First-principles data

According to r2SCAN+rVV10, BiZr$_{4}$Te$_{3}$ (#187) has a Wulff-averaged surface energy of 1.24 J m-2, an area fraction of the dominant facet family in the Wulff shape of 55 %, an equilibrium crystal shape (ECS) flatness of 1, an elongation of the Wulff polyhedron of 1.15, an equilibrium crystal shape (ECS) sphericity Ψ of 0.95 and a formation energy E$_{f}$ of 5 nm NPs of -0.656 eV atom⁻¹.